DFT results

crystal	symmetry	theory	remark	magnetic moment [μB/formula unit]
Co3ZnGa3	Ia-3d	DFT-r2SCAN	-	2.0
MnTiO2Br2	Pmm2	PBE+D2	another spin order may be lower	4.99
MoNi8Ir2	P-1	DFT-r2SCAN	-	4.61
CaMgAu4	F-43m	DFT-r2SCAN	-	0.00
La3SbSe3	R3c	DFT-PBEsol	-	0.00
Sr2CuF6	Cmce	r2SCAN+U+rVV10	the magnetic order is undecided	1.00
PdFe	R-3m	DFT-PBEsol	not the ground state	0.00
MgAl6SiAs8	Pmn21	DFT-r2SCAN	-	0.00
Mn2Ti6N9	P-31m	DFT-r2SCAN	-	9.00
Ti2TaN2	Cmce	DFT-r2SCAN	-	0.00
Gd2CdSe4	Fd-3m	r2SCAN+rVV10	-	0.00
olivine-type Cd2GeO4	Pnma	DFT-r2SCAN	-	0.00
Li2Y2MgHfZr3N8	P3m1	DFT-r2SCAN	-	0.00
Li5CrFe4O10	R-3m	PBE+U	another spin order may be lower	3.0
LiBa3Ca4	R-3m	DFT-r2SCAN	-	0.00
Zn3N2	P63/mmc	DFT-r2SCAN	-	0.00